DFT results

r2SCAN+rVV10 predicts that C6H8ClNO2 (space group P21/c) has a unit cell volume of 694.1 Å³ and a number of atoms in the cell of 72. r2SCAN+D3(BJ)-ATM gives SrPdO3 (space group C2/m) a unit cell volume (Z = 4) of 268.6 Å³. rev-vdW-DF2 gives O2Te (space group No. 26) a unit cell volume (Z = 4) of 180.4 Å³. GGA-PBEsol gives Ba2CaO8V2 (space group No. 166) a conventional cell volume (hexagonal axes) of 573.4 Å³ and a number of formula units Z of 3. GGA-PBE gives C15 LaPt2 (space group Fd-3m) a unit cell volume (Z = 8) of 486.2 Å³ and a volume per atom of 20.26 Å³. r²SCAN gives PtSrZn2 (space group No. 166) a unit cell volume (hexagonal axes) of 722.5 Å³ and a number of atoms in the cell of 36. PET-OMat-S (machine-learned potential) predicts that ramsdellite MnO2 (space group Pnma) (remark: not the ground state) has a cell volume (Z = 4) of 127.3 Å³. r²SCAN predicts that Ac2BiIrO8 (space group P-1) has a unit cell volume (Z = 1) of 196.0 Å³. r²SCAN predicts that ScZr2CN2 (space group P-3m1) has a unit-cell volume of 73.08 Å³, a number of formula units Z of 1 and a volume per atom of 12.18 Å³. HSE06 predicts that Al2LaY (space group No. 123) has a unit-cell volume of 101.3 Å³ and a number of formula units Z of 1. GGA-PBEsol predicts that BaHgTe2 (space group R-3m) has a unit-cell volume (hexagonal axes, Z = 3) of 415.5 Å³. rMS-RPBEl predicts that RbSc2Se4Tl (space group No. 187) has a volume of the unit cell of 223.3 Å³, a number of formula units Z of 1 and a volume per atom of 27.92 Å³.